DFT results

Within DFT-PBEsol, Hf2ZrTiN4 in P-6m2 is found to have a compression modulus of 274 GPa.
Within RPA@r2SCAN, Ir₂ZnGa in Fm3̄m (remark: doubtful: it includes the strain energy of another functional's geometry) is found to have a formation energy of -0.4 eV atom⁻¹.
Ca2AsCl in C2/c was studied in r2SCAN+rVV10, where its m*_DOS (electrons) equals 1.1 m0, its Nc at 300 K equals 2.9e+19 cm⁻³, its energy separation to the next conduction band equals 0.00 eV, its effective mass (holes) equals 0.85 m0, its hole density-of-states effective mass equals 0.94 m0 and its valence band effective density of states Nv at 300 K equals 2.3e+19 cm⁻³.
Cd2MnTe3 in P3m1 was studied in r2SCAN+rVV10 shifted to the HSE06 gap, where its refractive index in the long-wavelength limit equals 2.63, its high-frequency relative permittivity equals 6.91, its refractive index n (λ = 589 nm) equals 3.05, its optical anisotropy Δn in the long-wavelength limit equals 0.017, its Δn(589 nm) equals 0.022 and its direct optical absorption onset E_onset at 1 μm⁻¹ equals 2.09 eV.
Within DFT-r2SCAN, the (110) surface of Hf2MoTl in Fm-3m (remark: on (110), with the saddle 0.49 eV below the gas) is found to have an energy barrier for dissociating gaseous NH₃ on the surface (r²SCAN) of 0.00 eV.
MnPd₇Bi₂As₂ in I4/mmm was studied in DFT-r2SCAN, where its magnetic moment equals 0.4 μ_B/atom.
Within SevenNet-0 (machine-learned potential), CdPb₃TeSSe₂ in Amm2 is found to have a lowest zone-center optical phonon frequency (negative if imaginary) of -36.37 cm^-1.
Within SCAN, C substituting for O (C_{O}) (site 1 of 3) in Sr₂Cu₃O₅ in Cmmm (doped with 20% carbon) is found to have a density of states within about 0.4 eV of the Fermi energy of 0.271 states/eV per atom.
NiMn₂O₈ in P3̄ was studied in r2SCAN+U+rVV10 and HSE06, where its wavenumber ν̃ of the most intense IR line equals 921 cm^-1, its integrated molar absorption coefficient of the strongest IR band equals 3224 km/mol, its total infrared absorption intensity equals 4692 km/mol and its ωLO,max equals 1068 cm^-1.
Within LAK, Ti₃Ir₂PdGaAl₂ in Amm2 is found to have a density of states within about 0.2 eV of the Fermi energy of 0.231 states/eV per atom.
Within PBE0, Ba₂CrSbO₆ in Fm3̄m is found to have a lowest zone-center optical phonon frequency (negative if imaginary) of 132.0 cm^-1.
AgAu₂CuIn₂ in P3m1 was studied in DFT-HSE06, where its density of states within about 0.2 eV of the Fermi energy equals 0.194 states/eV per atom.
Li₄US₅ in I4/m was studied in r2SCAN shifted to the HSE06 gap, where its refractive index in the long-wavelength limit equals 2.65, its high-frequency relative permittivity equals 7.04, its refractive index n (λ = 589 nm) equals 3.64, its optical anisotropy Δn in the long-wavelength limit equals 0.039, its Δn(589 nm) equals 0.908 and its direct optical absorption onset E_onset at 1 μm⁻¹ equals 2.08 eV.
The (101) surface of SnGe3 in P-4m2 (ending in SnGe over Ge) was studied in DFT-r2SCAN, where its work function φ equals 4.6 eV.
ZnCo₂SbO₆ in P1 (for T = 300 K) was studied in r2SCAN+U, where its intragrain lattice thermal conductivity along a for a grain size of 100 nm equals 4.4 W m-1 K-1, its b-axis lattice thermal conductivity of a single 100 nm grain equals 4.6 W m-1 K-1 and its c-axis lattice thermal conductivity of a single 100 nm grain equals 3.8 W m-1 K-1.
Within DFT-PBEsol, CaAl₂S₄ in I422 (ε_[100] = +1.6%, uniaxial) (remark: doubtful) is found to have a directional harmonic mean hole mass ⟨1/mh*⟩⁻¹ of 1.113 m0.
Within DFT-r2SCAN, Er3CuSnS7 in P63 is found to have a largest EO figure of merit n³r of 14.3 pm/V and a max. EO figure of merit n³r/εr (εr parallel to the field) of 0.94 pm/V.
Within r2SCAN+rVV10, BaSrBi in F4̄3m is found to have an unscreened Drude plasma energy of 2.92 eV, a lowest volume plasmon energy Ep of 0.93 eV, an interband absorption edge of 1.04 eV, an energy width of the transparent range above the plasmon of 0.11 eV, an absorptance averaged over the solar spectrum in the opaque limit of 70 % and a luminous transmittance of a 10 nm thick film of 63 %.
Within DFT-r2SCAN, a tungsten carbide/gallium antimonide (100) stack is found to have an interface energy of 2.53 J/m².
Within DFT-r2SCAN, Cs2K2Cd3O5 in P-1 is found to have a Cs 5p PDOS per atom integrated over occupied states of 5.9, an occupied Cs 5p band center relative to the valence band maximum of -8.11 eV, a K 3p PDOS per atom integrated over occupied states of 6.0, an occupied K 3p band center relative to the valence band maximum of -12.74 eV, a Cd 4d PDOS per atom integrated over occupied states of 10 and an occupied Cd 4d band center relative to the valence band maximum of -6.66 eV.
Within DFT-r2SCAN, Cs2KZrOF5 in I4mm is found to have a lowest zone-center optical phonon frequency (negative if imaginary) of 24.89 cm^-1.
YI₃ in R3̄ was studied in r2SCAN+rVV10, where its √⟨u²⟩ per Cartesian component for Y at 298 K equals 0.145 Å and its √⟨u²⟩ per Cartesian component for I at 298 K equals 0.165 Å.
Within DFT-HSE06, NiAuAgIn₂ in P3m1 (remark: doubtful: it includes the strain energy of another functional's geometry) is found to have a formation energy of -0.1 eV atom⁻¹.
Within r2SCAN+rVV10, Bi₂Ge₃O₉ in P6₃/m is found to have a formation energy of -1.7 eV atom⁻¹.